Computed values

Ca4Zn2SbAsBi2 [Cm] was studied in DFT (r2SCAN), where its mean distance from the Ca site to its first shell of neighbours equals 3.385 Å.